Simulation summary

At the r²SCAN level, ZnCo<sub>3</sub>Zr<sub>4</sub> (Pmm2, No. 25) shows a shortest Zr–Co distance of 2.58 Å and a shortest Co–Zn distance of 2.62 Å.
At the r2SCAN+rVV10 level, Sc<sub>3</sub>TeCl<sub>7</sub> (P3m1, No. 156) shows a shortest Sc–Cl distance of 2.49 Å and a shortest Sc–Te distance of 2.80 Å.
According to r2SCAN+rVV10, Ag3IrCl7 (Cm) has a shortest Ir–Cl distance of 2.31 Å and a shortest Ag–Cl distance of 2.48 Å.
According to r²SCAN, Ru2O2F3 (C2/c) has a shortest Ru–O distance of 1.94 Å and a shortest Ru–F distance of 2.01 Å.
At the r²SCAN level, Sc<sub>8</sub>Ge<sub>3</sub>BiTe<sub>4</sub> (R-3m, No. 166) shows a shortest Sc–Ge distance of 2.74 Å, a shortest Sc–Bi distance of 2.89 Å and a shortest Sc–Te distance of 2.91 Å.
At the r²SCAN level, Ti3Ta (Pmm2) shows a shortest Ti–Ta distance of 2.77 Å and a nearest-neighbour Ti–Ti distance of 2.78 Å.
At the r²SCAN level, Al<sub>4</sub>RhNiY<sub>2</sub> (Amm2, No. 38) shows a shortest Ni–Al distance of 2.44 Å, a shortest Rh–Al distance of 2.54 Å, a shortest Y–Ni distance of 2.82 Å and a shortest Y–Rh distance of 2.82 Å.
At the r²SCAN level, Sr<sub>4</sub>CN<sub>4</sub> (Pnma, No. 62) shows a shortest C–N distance of 1.23 Å and a shortest Sr–N distance of 2.48 Å.